According to MACE-MPA-0 (machine-learned potential), SrNi2Si2N (I4/mmm) has a unit-cell volume of 179.8 Å³ and a number of formula units Z of 2.
According to DFT (PBEsol), CdCu$_{2}$GeSe$_{2}$Te$_{2}$ (C2, #5) has a conventional cell volume (16 atoms) of 403.9 Å³.
According to r2SCAN meta-GGA, CuLiMnTe$_{2}$ (Fdd2, #43) has a unit cell volume of 1010 Å³ and a number of formula units Z of 8.
At the r2SCAN+rVV10 level, barium cyanamide (R$\bar{3}$m, #166) shows a cell volume V (hexagonal axes) of 242.0 Å³ and a number of atoms in the cell of 12.
According to DFT (PBE), LuScO3 (C2/m) has a unit cell volume of 264.3 Å³ and a number of atoms in the cell of 20.
At the DFT (PBE) level, FHg$_{2}$ (P$\bar{3}$m1, #164) shows a cell volume V of 61.07 Å³ and a number of atoms in the cell of 3.
At the r2SCAN meta-GGA level, Pt$_{3}$Si$_{8}$Ta$_{5}$ (Pm, #6) shows a volume of the unit cell of 241.3 Å³ and a number of atoms in the cell of 16.
At the r2SCAN+SOC level, F$_{7}$InLuSc (Amm2, #38) shows a volume of the unit cell of 306.2 Å³ and a number of formula units Z of 2.